DFT results

Q: What does r2SCAN+D3(BJ)-ATM give for tetragonal Ga2Te3 (gallium sesquitelluride) (space group I4_1md, no. 109)?
A: The computed width of the largest electronic gap close to E_F is 1.308 eV and the computed E_LUMO − E_HOMO is 1.308 eV.
Experimentally, Ga2Te3 (sphalerite type, F-43m) has a band gap of 1.1 eV.